crystal; space group; functional; remark; result
InGa3P2Sb2; C2, monoclinic; LDA; -; conduction-band effective mass 0.04 m₀
TiAg2; P6/mmm, hexagonal; PBEsol; without LO-TO splitting; highest Γ-point phonon frequency 199 1/cm